Simulation summary

rock-salt BaS | r2SCAN | r²SCAN bandgap excluding SOC: 2.56 eV; vs measured: band gap = 3.8 eV (rock salt)
RbNa3Cu2P2 [Pm] | r2SCAN | r²SCAN bandgap excluding SOC: 0.69 eV
K3Ir2H9 [P63/mmc] | r2SCAN | r²SCAN bandgap excluding SOC: 2.57 eV
ZnSbAsO6 [P-31c] | r2SCAN | r²SCAN bandgap excluding SOC: 2.58 eV
Ag3TeS3Br [R3m] | r2SCAN | r²SCAN bandgap excluding SOC: 1.48 eV
CuScTe2 [P-421m] | r2SCAN | r²SCAN bandgap excluding SOC: 0.53 eV
Cs3PdH5 [P4/mbm] | r2SCAN | r²SCAN bandgap excluding SOC: 2.55 eV
RbAlSiO4 [Pna21] | r2SCAN | r²SCAN bandgap excluding SOC: 5.19 eV
Sr2LaSbO6 [P21/c] | r2SCAN | r²SCAN bandgap excluding SOC: 4.49 eV
ZnO [P3m1] | r2SCAN | r²SCAN bandgap excluding SOC: 1.20 eV; vs measured: ZnO (P63mc): band gap = 3.34 eV
C28H32NiP2S2 [P-1] | r2SCAN | r²SCAN bandgap excluding SOC: 2.07 eV
C16H13BrOS [Cc] | r2SCAN | r²SCAN bandgap excluding SOC: 1.87 eV
NaCaInBr4 [Imma] | r2SCAN | r²SCAN bandgap excluding SOC: 3.43 eV
C10H18FNO3 [P21] | r2SCAN | r²SCAN bandgap excluding SOC: 5.56 eV
ZnN4H8Te [P21] | r2SCAN | r²SCAN bandgap excluding SOC: 3.51 eV
B3N3H3Br3 [Pnma] | r2SCAN | r²SCAN bandgap excluding SOC: 5.45 eV
Sr2P7Cl [C2/c] | r2SCAN | r²SCAN bandgap excluding SOC: 2.17 eV
Hg3(AsO4)Br [P213] | r2SCAN | r²SCAN bandgap excluding SOC: 2.34 eV
C4H10SeSn [P21/c] | r2SCAN | r²SCAN bandgap excluding SOC: 3.34 eV
SbOF3 [P42/mnm] | r2SCAN | r²SCAN bandgap excluding SOC: 2.94 eV
Sr6ZnNb2O12 [C2/m] | r2SCAN | r²SCAN bandgap excluding SOC: 2.54 eV
SrCaSi [P4/nmm] | r2SCAN | r²SCAN bandgap excluding SOC: 0.64 eV
Rb4LiI5 [R-3m] | r2SCAN | r²SCAN bandgap excluding SOC: 4.36 eV
Ba4AsH5 [C2/m] | r2SCAN | r²SCAN bandgap excluding SOC: 1.48 eV